First-principles data

When Ta3V2Mo3 in Immm is calculated with DFT-r2SCAN (remark: metallic, and in good metals electrons carry most of the heat), the B/G is 2.61, the longitudinal speed of sound is 5.28 km/s, the sound velocity v_T (shear mode) is 2.66 km/s, the average acoustic velocity is 2.98 km/s, the T_D is 353 K and the minimum lattice thermal conductivity is 0.93 W/(m·K).